DFT results

Formula, Space group, Method, Fermi-level density of states [per eV per atom]
orthorhombic Ca3GaSb3, Pnma, r2SCAN+rVV10, 0.008
monoclinic Ag3Zn, C2/m, DFT-r2SCAN, 0.26
orthorhombic Sr3Au8Sn3, Pnnm, DFT-r2SCAN, 0.30
Mg3Al, P63/mmc, DFT-r2SCAN, 0.47
Rh2ZnAl, P4/mmm, DFT-r2SCAN, 0.26
Cu5Si, P-62m, DFT-r2SCAN, 0.31
tetragonal MgCu4ZnAl2, P4/mmm, DFT-r2SCAN, 0.19
Hf4TiZn5, P4/mmm, DFT-r2SCAN, 0.24
monoclinic CaLa2ZrAs4, P2/m, r2SCAN+rVV10, 0.12
tetragonal ScZrPt6, P4/mmm, DFT-r2SCAN, 0.40
orthorhombic Sr2Pd2Sb3, Cmcm, r2SCAN+rVV10, 0.31
tetragonal La3InGa2, P4/mmm, DFT-r2SCAN, 0.44
monoclinic Hf3ZrSi4, Pm, DFT-r2SCAN, 0.20
RuSe, P4/nmm, r2SCAN+rVV10, 0.39
tetragonal LaNi2Sn2, P4/nmm, DFT-r2SCAN, 0.63
cubic CaYMgIn, F-43m, DFT-r2SCAN, 0.44
orthorhombic La3Au8In3, Immm, DFT-r2SCAN, 0.51
orthorhombic Ba2Au2In, Cmmm, DFT-r2SCAN, 0.63
cubic La6YS8, Fm-3m, r2SCAN+rVV10, 0.40
cubic TaFe4Pd, F-43m, DFT-r2SCAN, 0.33
Ti2W, P-3m1, DFT-r2SCAN, 1.02
HfMn3Pd12, P4/mmm, DFT-r2SCAN, 0.63
orthorhombic La3SnO, Cmmm, r2SCAN+rVV10, 0.71
monoclinic Y6GeP2S3, C2/m, DFT-r2SCAN, 0.25